Computed values

Task: estimate the AK13 result for Lu₂NbVO₈ (space group I-4m2).
Answer: direction-averaged hole mass mh (harmonic mean) 6.554 m0

Q: What does PBEsol give for KAlZr₂O₆ (space group Pmmm) (remark: doubtful)?
A: The direction-averaged hole mass mh (harmonic mean) is 2.130 m0.